First-principles data

## trigonal RbTlLiMnH₆ (space group P3m1, trigonal)
DFT (LDA) results
remark: doubtful: it includes the strain energy of another functional's geometry
mixing energy relative to Tl₂LiMnH₆ and Rb₂LiMnH₆ in the P-3m1 structure: -1.907 meV atom⁻¹